DFT results

[r²SCAN] Rb3Au7 (space group Cmmm), (001) surface, ending in half a plane of Rb2Au over 2 Au: surface energy = 0.53 J m⁻²
[GGA-PBEsol] Ti3NiO (space group Cmcm), (130) surface, no spin: surface energy = 1.92 J m⁻²
[r²SCAN] (021)-oriented Al5Co6Mn surface (space group Cmmm, no. 65), top layer a half-occupied layer of Al, then Co, Al, Co, Al, Co and Mn: surface energy = 2.69 J m⁻²
[r2SCAN+U] (11-23)-oriented HfO4Pb2 surface (space group R-3m, no. 166) (remark: perhaps lowered by a distortion): surface energy = 0.10 J m⁻²
[r²SCAN] (110)-oriented Pd9Zn10 surface (space group Immm, no. 71): surface energy = 1.31 J m⁻²
[r²SCAN] (221)-oriented Fe2ScV surface (space group Fm-3m, no. 225) (remark: perhaps lowered by a distortion): surface energy = 1.75 J m⁻²
[r²SCAN] (001)-oriented CdCu2S3SeSi surface (space group Cm, no. 8): surface energy = 0.36 J m⁻²
[r2SCAN+rVV10] (021)-oriented CsCuLaTe3 surface (space group Cmcm, no. 63) (remark: perhaps lowered by a distortion): surface energy = 0.35 J m⁻²
[r²SCAN] (10-17)-oriented Cu3Mg2Pd surface (space group R-3m, no. 166): surface energy = 1.44 J m⁻²
[r²SCAN] (111)-oriented AuHfNi4 surface (space group F-43m, no. 216), non-spin-polarized: surface energy = 2.26 J m⁻²
[r2SCAN+U] (100)-oriented rock-salt manganese(II) oxide surface (space group Fm-3m, no. 225), top layer MnO, then MnO: surface energy = 0.80 J m⁻²
[r²SCAN] (201)-oriented Bi2O6Zn surface (space group P4_2/mnm, no. 136): surface energy = 0.83 J m⁻²
[r²SCAN] (210)-oriented Au3Ga2Rb surface (space group Pnma, no. 62): surface energy = 0.58 J m⁻²
[r²SCAN] (331)-oriented PbPtZr surface (space group F-43m, no. 216) (remark: may be polar): surface energy = 1.69 J m⁻²
[r²SCAN] (0001)-oriented Ag2B4Zr3 surface (space group R-3m, no. 166): surface energy = 0.79 J m⁻²
[r²SCAN] (102)-oriented Al4Ga2LaPt surface (space group P4/mmm, no. 123), top layer Al, then Ga: surface energy = 1.19 J m⁻²
[r2SCAN+rVV10] (110)-oriented N2OTiZn2 surface (space group Cmc2_1, no. 36): surface energy = 1.77 J m⁻²
[MACE-MPA-0 (machine-learned potential)] (110)-oriented Mg4Sr surface (space group I4/m, no. 87), 5.1 Å thick film: surface energy = 0.60 J m⁻²
[GGA-PBEsol] (001)-oriented orthorhombic B2CU surface, 8.1 Å thick film: surface energy = 3.44 J m⁻²
[r²SCAN] (110)-oriented Au9Ge2NO11 surface (space group P1, no. 1): surface energy = 0.33 J m⁻²
[r²SCAN] (01-18)-oriented C2NbTa2 surface (space group R-3m, no. 166): surface energy = 2.55 J m⁻²
[r²SCAN] (001)-oriented anti-rutile dititanium nitride surface, top layer Ti2N, then Ti2N: surface energy = 2.93 J m⁻²
[r²SCAN] (110)-oriented Ag2Ga5Mg4 surface (space group P2/m, no. 10): surface energy = 0.80 J m⁻²
[r²SCAN] (001)-oriented RuSSn surface (space group P2_1/c, no. 14), top layer Sn, then S: surface energy = 0.98 J m⁻²